Simulation summary

Crystal; Symmetry; Functional; Result
BaAg2SiSe2S2; C2; r2SCAN; "powder d_eff 7.60 pm/V; largest nonlinear optical coefficient d with fundamental and second harmonic polarised in the same direction 12.3 pm/V; Miller δ 0.055 pm/V"
MgNbVO6; P42nm; r2SCAN; "powder d_eff 20.9 pm/V; largest nonlinear optical coefficient d with fundamental and second harmonic polarised in the same direction 25.3 pm/V; Miller δ 0.089 pm/V"
La2O2(SeO3); Pc; r2SCAN; "powder d_eff 0.67 pm/V; largest nonlinear optical coefficient d with fundamental and second harmonic polarised in the same direction 0.94 pm/V; Miller δ 0.035 pm/V"
Hf3GeO8; P-43m; r2SCAN; "powder d_eff 2.35 pm/V; largest nonlinear optical coefficient d with fundamental and second harmonic polarised in the same direction 3.21 pm/V; refractive index (RI) 2.14; Miller δ 0.051 pm/V"